Al (aluminum) (Pm-3n) | r²SCAN | volume of the unit cell: 130.9 Å³ | number of atoms in the cell: 8
BaAgZn₂ (R-3m) | PET-OMAD-S (machine-learned potential) | volume of the unit cell (hexagonal axes): 294.8 Å³ | number of formula units Z: 3
Ba₂GdInTe₅ (Cmc2₁) | rev-vdW-DF2 | volume of the unit cell (Z = 4): 1302 Å³
LiCuInAlTe₄ (I-4) | r2SCAN+SOC | volume of the unit cell: 481.0 Å³ | number of atoms in the cell: 16 | volume per atom: 30.06 Å³
InGa₃Sb₄ (P-43m) | PET-OMAD-S (machine-learned potential) | volume of the unit cell: 240.0 Å³ | number of formula units Z: 1
LaY₃Mn₄O₁₂ (P-42m) | PBE+U | volume of the unit cell (20 atoms): 234.6 Å³
Co₃Cu₄Pt (P3m1) | EAM (force field) | volume of the unit cell (8 atoms): 94.28 Å³
Sr4Au3Sb (I4/mmm) | HSE12s | volume of the unit cell: 477.1 Å³ | number of atoms in the cell: 16
Sc₄InN₅ (C2/m) | PBEsol | volume of the unit cell: 229.5 Å³ | number of formula units Z: 2
HfTiVMoO₈ (P2) | MACE-MPA-0 (machine-learned potential) | volume of the unit cell (12 atoms): 156.0 Å³
Zn2GaTaN4 (Pmn21) | r²SCAN | volume of the unit cell (Z = 2): 195.5 Å³
ThCr2Si2-type LaCo2Si2 (I4/mmm) | BEEF-vdW | volume of the unit cell (Z = 2): 161.4 Å³
SrGaSn (P63/mmc) | PBEsol | volume of the unit cell: 329.5 Å³ | number of formula units Z: 4
rock-salt zirconium nitride | PBE | volume of the unit cell (Z = 4): 96.96 Å³
Ti₈O₁₁ (P1) | r2SCAN+U | volume of the unit cell (Z = 1): 207.9 Å³ | volume per atom: 10.94 Å³
Sc₂AgCu (P4mm) | LDA | volume of the unit cell: 69.16 Å³ | number of atoms in the cell: 4 | volume per atom: 17.29 Å³
Hg₃AsS₄Br (P6₃mc) | HSE06+D3 | volume of the unit cell (Z = 2): 433.6 Å³
Sr2Ca2Sb2O (I4/mmm) | r²SCAN | volume of the unit cell (Z = 2): 388.5 Å³
Pd₇Cu₄Ag (C2/m) | r²SCAN | volume of the unit cell: 337.7 Å³ | number of atoms in the cell: 24
Li₂MgTl (F-43m) | r²SCAN | volume of the unit cell (16 atoms): 313.4 Å³ | volume per atom: 19.59 Å³
HfPd₃Zn₂ (P-3m1) | r²SCAN | volume of the unit cell: 184.3 Å³ | number of atoms in the cell: 12
Ca₂ZrSnP₃N (Pm) | GAM | volume of the unit cell: 164.5 Å³ | number of formula units Z: 1 | volume per atom: 20.56 Å³
CdZn₅ (Cmmm) | PBEsol | volume of the unit cell: 183.8 Å³ | number of formula units Z: 2
Sn (P63/mmc) | PBE | volume of the unit cell (8 atoms): 293.9 Å³ | volume per atom: 36.73 Å³
Zr₃Nb₃Ir₂ (Pmm2) | PBEsol | volume of the unit cell (Z = 1): 142.5 Å³
CsKHgTe (F-43m) | MS-B86bl | volume of the unit cell: 719.1 Å³ | number of formula units Z: 4
ScAu₂ (I4/mmm) | optB86b-vdW | volume of the unit cell: 109.2 Å³ | number of atoms in the cell: 6
Mg₂Pd₅Ag (Pbam) | r²SCAN | volume of the unit cell: 248.3 Å³ | number of formula units Z: 2
FePtNi₂ (F222) | r²SCAN | volume of the unit cell (Z = 4): 195.9 Å³
Au₂PdSn (R3m) | TM | volume of the unit cell (hexagonal axes): 233.1 Å³ | number of atoms in the cell: 12
KNa5Si4B12 (P3m1) | r2SCAN+rVV10 | volume of the unit cell: 310.2 Å³ | number of atoms in the cell: 22
A-site-ordered BaLaMn₂O₆ | r2SCAN+U | volume of the unit cell: 119.7 Å³ | number of formula units Z: 1